Calculated properties

formula & symmetry & theory & theoretical minimum direct energy gap [eV] & ρ [g/cm^3] & energy relative to competing phases [meV atom⁻¹] & observed \\
\hline
copper(I) ferrite & #148 & HSE06 & 2.34 & 4.02 & 121 & CuFeO2 (delafossite, R-3m): density = 5.41 g/cm³ (natural mineral) \\